| compound | space group | system | functional | remark | result |
|---|---|---|---|---|---|
| Mg2TaN3 | C2/m | interstitial N | r2SCAN with HSE06 band edges | - | no. of unpaired electrons for defect charge +5 0.00; no. of unpaired electrons for defect charge +3 0.00; no. of unpaired electrons for defect charge +2 1; no. of unpaired electrons for defect charge +1 2; no. of unpaired electrons for defect charge -1 0.00 |
| SrS3 | P-421m | S vacancy, site 4e at 0.18 0.68 0.47 | r2SCAN with HSE06 band edges | further charges may be stable | no. of unpaired electrons for defect charge +1 1; no. of unpaired electrons for defect charge 0 0.00; no. of unpaired electrons for defect charge -1 1 |
| wurtz-stannite CdLi2S4Si | - | substitutional In on the Cd site (InCd) | r2SCAN with HSE06 band edges | - | no. of unpaired electrons for defect charge +1 0.00; no. of unpaired electrons for defect charge 0 1; no. of unpaired electrons for defect charge -1 0.00 |
| Rb2Li2SiO4 | #2 | Rb-on-Li antisite, 2i position, fractional coordinates 0.2, 0.59, 0.42 | r2SCAN with HSE06 band edges | - | no. of unpaired electrons for defect charge +1 1; no. of unpaired electrons for defect charge 0 0.00 |
| BaNiO2 | Cmcm | F on O's site | r2SCAN with HSE06 band edges | - | no. of unpaired electrons for defect charge 0 1; no. of unpaired electrons for defect charge -1 0.00 |
| CaFNSr | R3m | substitutional C on the N site (CN) | r2SCAN with HSE06 band edges | further charges may be stable | no. of unpaired electrons for defect charge +1 2; no. of unpaired electrons for defect charge 0 1; no. of unpaired electrons for defect charge -1 0.00 |
| O20Sn9Ti | C2/m | native Sn interstitial (Sn_i) | r2SCAN with HSE06 band edges | further charges may be stable | no. of unpaired electrons for defect charge +4 0.00; no. of unpaired electrons for defect charge +3 1; no. of unpaired electrons for defect charge +2 0.00 |
| Ga7Se10 | R32 | Se vacancy, site 9d at 0.59 0 0 | r2SCAN+rVV10 with HSE06 band edges | further charges may be stable | no. of unpaired electrons for defect charge 0 0.00; no. of unpaired electrons for defect charge -1 1; no. of unpaired electrons for defect charge -2 0.00 |